DFT results

Formula; Symmetry; System; Theory; Remark; Result
CaCu3Ge2; #191; -; r²SCAN; -; "mass density 6.40 g/cm3; E_coh 3.76 eV atom⁻¹; D(EF) 0.437 per eV per atom"
Ce2Ir7; R-3m; -; r²SCAN; -; DOS(EF) 0.90 per eV per atom
MoIrCo2; #40; -; BEEF-vdW; doubtful; formation energy -0.12 eV atom⁻¹
ZnBeS2; #33; -; r²SCAN+SOC; -; "valence-band spin-orbit splitting ΔSO 0.075 eV; spin splitting of the valence band 0.00 meV; conduction-band spin splitting Δc 0.00 meV"
BaAgIn2; #63; -; r²SCAN; -; "number of 5p electrons per barium atom in filled states 6.0; centroid of the occupied Ba 5p PDOS (EF = 0) -14.15 eV; number of 4d electrons per silver atom in filled states 9.8; centroid of the occupied Ag 4d PDOS (EF = 0) -5.20 eV; number of 5s electrons per indium atom in filled states 1.4; centroid of the occupied In 5s PDOS (EF = 0) -5.21 eV"
magnesium thioaluminate (MgAl2S4); #62; Al antisite on the Mg site (Al_Mg), in the growth limit that most favours this defect; r²SCAN with HSE06 band edges; further charges may be stable; defect formation enthalpy with the Fermi energy at midgap -0.24 eV
MgIn3Ga; #2; -; r²SCAN; -; average volume per atom 23.4 A^3/atom
Rb2Bi2S3F2; #12; -; r²SCAN+rVV10; -; "electric field gradient (EFG) Vzz at rubidium nuclei -3.43 ×10²¹ V/m²; EFG asymmetry parameter η at the Rb site 0.12; magnitude of CQ(Rb) 11.1 MHz; Rb NQR frequency ν_NQR (highest line) 5.55 MHz; electric field gradient (EFG) Vzz at bismuth nuclei 28.2 ×10²¹ V/m²; EFG asymmetry parameter η at the Bi site 0.00"
bismuth sesquioxide (Bi2O3); #14; S-for-O substitution (S_O), Wyckoff 4e, x = 0.07, y = 0.13, z = 0.82; r²SCAN with HSE06 band edges; further charges may be stable; "number of unpaired spins in charge state +4 0.00; number of unpaired spins in charge state +3 1; number of unpaired spins in charge state +2 0.00; number of unpaired spins in charge state 0 0.00"
Ba4In2Te2Se5; P4/mbm; Ag on In's site; r²SCAN+rVV10, against HSE06's band edges; -; "depth of the donor charge transition level from the CBM 2.10 eV; acceptor energy level EA measured from the top of the valence band 0.56 eV; depth of the defect's deepest level from the nearer band edge 0.88 eV"
CrCu5; #123; lattice fixed to that of CrNi5; LDA; -; mean density of states in a window of roughly ±0.2 eV centred on EF 0.492 states/eV per atom
FeVF6; #148; T = 300 K; r²SCAN+U; -; "frequency at which the normalised accumulated lattice thermal conductivity for 100 nm crystallites reaches 50% 93 1/cm; frequency at which the normalised accumulated lattice thermal conductivity for 100 nm crystallites reaches 90% 307 1/cm"